Task: estimate the DFT (PBEsol) result for monoclinic CaNbO$_3$(OH) (space group No. 4).
Answer: minimum principal piezoelectric strain coefficient for a field along the polar axis -7.4 pC/N, maximum thickness-shear electromechanical coupling coefficient k² 68.8 %, max. clamped-film piezoelectric constant e31,f 5.76 C/m² and max. harvester FoM e$_{31}$,f²/ε 70.3 GPa

Task: estimate the DFT (r2SCAN) result for Li2HgOF2 (space group Cmc21).
Answer: minimum principal piezoelectric strain coefficient for a field along the polar axis -1.0 pC/N, maximum thickness-shear electromechanical coupling coefficient k² 5.3 %, max. clamped-film piezoelectric constant e31,f 0.30 C/m² and max. harvester FoM e$_{31}$,f²/ε 1.6 GPa

Task: estimate the DFT (PBEsol) result for orthorhombic lithium calcium tin sulfide (Li$_2$CaSnS$_4$) (space group No. 31).
Answer: minimum principal piezoelectric strain coefficient for a field along the polar axis -30.0 pC/N, maximum thickness-shear electromechanical coupling coefficient k² 37.7 %, max. clamped-film piezoelectric constant e31,f 1.28 C/m² and max. harvester FoM e$_{31}$,f²/ε 15.8 GPa